Computed values

Crystal; Space group; Case; Theory; Result
TiCd; P4/nmm; -; r2SCAN+rVV10; density of states within about 0.4 eV of the Fermi energy 0.656 states/eV per atom
Ir5NiSi6; C2/m; -; BEEF-vdW; density of states within about 0.4 eV of the Fermi energy 0.238 states/eV per atom
Sr8Co3Ru; Pm-3m; -; LDA; "density of states within about 0.4 eV of the Fermi energy 1.846 states/eV per atom; spin polarisation of the electronic states near the Fermi level -49.15 %; highest spin moment of any atom 0.742 Bohr magnetons"
inverse perovskite Sc3InN; -; C substituting for N (C_{N}), 1-in-8 replacement; r2SCAN+SOC; density of states within about 0.4 eV of the Fermi energy 0.432 states/eV per atom